First-principles data

C₂₁H₁₅BrO [P1̄, No. 2] | r²SCAN+rVV10 | average Bader volume per C atom: 10.9 Å^3 | average Bader volume per H atom: 6.6 Å^3 | average Bader volume per O atom: 12.6 Å^3 | average Bader volume per Br atom: 35.4 Å^3
Ba₂NiRh₃Sn₄ [P4̄m2, No. 115] | DFT (r2SCAN) | density: 7.99 g/cm³
(110)-oriented AgCd₂AlSe₄ surface [I4̄2m, No. 121], AgAlSe₂ termination above Se, from the bulk band edges | hybrid DFT (HSE06) | surface ionization potential: 6.28 eV
HfTi₂N₂ [Immm, No. 71] | DFT-PBEsol | density of states N(E) averaged over approximately EF ± 0.2 eV: 0.385 states/eV per atom | Voigt–Reuss–Hill shear modulus: 141.8 GPa | modulus of elasticity (Hill average): 348.4 GPa | ν (Hill average): 0.229 | aggregate compressional wave velocity VP: 6.964 km s⁻¹ | speed of sound (shear waves, polycrystal): 4.131 km s⁻¹